Calculated properties

InBi (P4/nmm, #129), [100]–[001] shear strain: +1.5% by r²SCAN (remark: doubtful: it relaxed to a cell whose proportions differ from the given one's by over 8%; without LO-TO splitting) => highest phonon wavenumber at q = 0 (without LO–TO splitting) 137 cm⁻¹